DFT results

KPt5(CN)11 in C2
functional: HSE06
computed band-gap energy: 4.23 eV